- Zr6GaBi2 intermetallic (P-62m): PBEsol + spin-orbit coupling ħω_ph at 50% of cumulative ρ(77 K) 13 meV
- lanthanum nickel platinum silicide (La2NiPt3Si4) (P-4m2): DFT (r2SCAN) ħω_ph at 50% of cumulative ρ(77 K) 7.9 meV
- thorium phosphide (ThP) (Fm-3m): PBEsol + spin-orbit coupling ħω_ph at 50% of cumulative ρ(77 K) 12 meV
- PdGa5 (I4/mcm): DFT (r2SCAN) ħω_ph at 50% of cumulative ρ(77 K) 9.2 meV